Simulation summary

When rhombohedral Fe₇Al [R-3m] is calculated with r2SCAN meta-GGA, the volume of the unit cell (hexagonal axes, 48 atoms) is 574.6 Å³ and the volume per atom is 11.97 Å³.

We ran DFT (PBEsol) on tetragonal CdZn₂S₃ [I-4m2] and found that its unit-cell volume is 250.7 Å³, its number of atoms in the cell is 12 and its volume per atom is 20.89 Å³.